Calculated properties

r2SCAN predicts that PdTeSe (Pmn21) has a cell volume V of 140.1 Å³ and a number of atoms in the cell of 6.
PBE gives Mg₂CdCo₃O₆ (P3m1) a cell volume V of 122.3 Å³, a number of formula units Z of 1 and a volume per atom of 10.19 Å³.